Computed values

TiScN₂ (space group R-3m, No. 166) by DFT-r2SCAN (remark: without LO-TO splitting) -> highest optical phonon frequency at Γ 638 cm⁻¹
Hg3SiS2F6 (space group P-3m1), electrons by HSE06 + spin-orbit coupling -> Seebeck coefficient at 600 K and a carrier concentration of 1e+18 cm⁻³ -537 μV/K, Seebeck coefficient at 600 K and a carrier concentration of 1e+19 cm⁻³ -340 μV/K, Seebeck coefficient at 600 K and a carrier concentration of 1e+20 cm⁻³ -156 μV/K, Seebeck coefficient at 600 K and a carrier concentration of 1e+21 cm⁻³ -40 μV/K
Be₄B/AlGaN₂ (10-10) contact by r2SCAN with HSE06 band edges (remark: this method failed its lab check) -> n-type barrier height 1.49 eV, p-type barrier height 2.69 eV
alpha-W₂GdKO₈ by DFT-r2SCAN -> magnetic moment per atom 0.58 Bohr magnetons per atom
MgS (space group R3m) by DFT-PBEsol (remark: doubtful: two programs disagree under PBEsol) -> lowest ω_opt(Γ) (< 0 if imaginary) 72.76 cm⁻¹
Al₂SrBa₂As₄ (space group C2/m, No. 12) by r2SCAN+rVV10 -> C46 0.8 GPa
SnNiPd₂ (space group P4/mmm, No. 123) by DFT-r2SCAN -> bulk modulus B 173 GPa
Fe₅P₆TeO₂₄ (space group P1, No. 1) by r2SCAN+U -> electron occupation of the 3d subshell per iron atom 5.8, iron 3d band centre (filled states only, valence band top at zero) -5.45 eV, electron occupation of the 3p subshell per phosphorus atom 1.0, phosphorus 3p band centre (filled states only, valence band top at zero) -6.31 eV, electron occupation of the 5s subshell per tellurium atom 1.4, tellurium 5s band centre (filled states only, valence band top at zero) -9.90 eV
TaInO₄ (space group C2/m, No. 12), uniaxially strained by +0.75% along [010] by DFT-r2SCAN -> longest Ta bond length in the first coordination shell 2.258 angstrom, mean ε_trans -0.238 %
Hf₅Y (space group P-62m, No. 189) by DFT-r2SCAN -> CIELAB lightness 79, a* coordinate in CIELAB color space 1, b* (CIELAB color) -1, C* 2
CdTl₂Te₂ (space group Ibam, No. 72) by an optimally tuned hybrid with spin-orbit coupling -> calculated VBM–CBM gap 1.41 eV
Pd2AgBi (space group P4/mmm) by DFT-r2SCAN -> plasma frequency ωp 4.90 eV, RMS Fermi velocity 7.16 ×10⁵ m/s, λ × ρ0 15.2 ×10⁻¹⁶ Ω m², ħω_p,min 4.77 eV, maximum plasma energy ħω_p 5.14 eV, ρ0λ along the best axis 13.0 ×10⁻¹⁶ Ω m²